Simulation summary

Ca2ScPd3As4 (P-4m2, #115), point defect V(Pd) (q = 0) (8-fold site), 40-atom cell | optB88-vdW | density of states within about 0.4 eV of the Fermi level 0.408 states/eV per atom
FeCoPt6Ni6 (Cm, #8) | DFT-r2SCAN | density of states within about 0.4 eV of the Fermi level 0.864 states/eV per atom | spin polarisation near the Fermi level -57.08 % | largest spin moment on one atom 3.266 μB | energy of mixing from CoPt3Ni3 and FePt3Ni3 in the R3m structure -10.66 meV/atom
PbO2 (Pnma), Cd substituting for Pb, 12.5% Cd | DFT (LDA) | density of states within about 0.4 eV of the Fermi level 0.784 states/eV per atom
CaPt4Si2 (P42/mnm, #136), point defect Si(i) (q = 0), 28-atom cell | r²SCAN+rVV10 | density of states within about 0.4 eV of the Fermi level 0.335 states/eV per atom
Pb7Ge4Si (P3m1, #156), on the lattice of Sn7Ge4Si | HSEsol+SOC | density of states within about 0.4 eV of the Fermi level 0.155 states/eV per atom
Ta5Mo3 (Pmm2) | r²SCAN+SOC | density of states within about 0.4 eV of the Fermi level 0.875 states/eV per atom
ordered V3Mo1.5W0.5 (Amm2, #38) | HSEsol | density of states within about 0.4 eV of the Fermi level 0.789 states/eV per atom | energy of mixing from V3W2 and V3Mo2 in the I4/mmm structure 0.781 meV/atom
CoNiGa2 (P4/mmm, #123), 3 + 3 superlattice | DFT (LDA) | density of states within about 0.4 eV of the Fermi level 0.539 states/eV per atom | spin polarisation near the Fermi level 2.63 % | largest spin moment on one atom 0.297 μB
HfRhP (Pnma, #62), +1.5% biaxial strain in the (001) plane | DFT-r2SCAN | density of states within about 0.4 eV of the Fermi level 0.198 states/eV per atom | energy relative to the unstrained cell 7.733 meV/atom | mean in-plane stress, positive in tension 5.407 GPa
Hf3Nb5Ru4 (I4/mmm, #139), +1% uniaxial strain along [001] | vdW-DF | density of states within about 0.4 eV of the Fermi level 0.822 states/eV per atom
Pt7Cu5 (Pmm2, #25), point defect H(i) (q = 0), 36-atom cell | DFT-r2SCAN | density of states within about 0.4 eV of the Fermi level 0.668 states/eV per atom
Au5Zn4Ge (P4/mmm) | DFT-r2SCAN | density of states within about 0.4 eV of the Fermi level 0.238 states/eV per atom